Simulation summary

According to r2SCAN, ScZr2Co [Pnma, no. 62] has a volume of the unit cell (Z = 4) of 323.2 Å³ and a volume per atom of 20.20 Å³.

According to PBEsol, monoclinic TlGaSe2 [C2/c] has a unit cell volume of 1761 Å³ and a number of atoms in the cell of 64.

According to PET-OMAD-S (machine-learned potential), AuScO2 [R-3m, no. 166] has a unit-cell volume (hexagonal axes) of 162.4 Å³, a number of formula units Z of 3 and a volume per atom of 13.54 Å³.

According to r²SCAN+SOC, Rh8AgAu [P2/m] has a conventional cell volume (10 atoms) of 144.0 Å³.